Calculations on Al3Mn4Mo2Ti3C6 (Cmcm) (double counting: fixed, bands: r2scan, kelvin: 600) with r²SCAN+DMFT at 600 K with a fixed double counting, paramagnetic yield a DMFT bandgap E_g in the PM phase of 0.0 eV, a DMFT mass enhancement of 1.37, a DMFT Sommerfeld coefficient per mole of formula units of 26.2 mJ/(mol K²), a largest dynamically screened local magnetic moment along a single axis in the paramagnetic phase (DMFT) of 0.40 μB and a largest single-axis instantaneous local moment from dynamical mean-field theory of 1.94 μB.

Calculations on LaYCu2O2S2 (P4mm) with r2SCAN yield a G of 36.3 GPa, a Young's modulus of 96.5 GPa, a Poisson's ratio σ of 0.33, a density of 5.84 g/cm^3, a bulk modulus −V(∂P/∂V) of 92.3 GPa and an elastic anisotropy index Aᵁ of 1.2.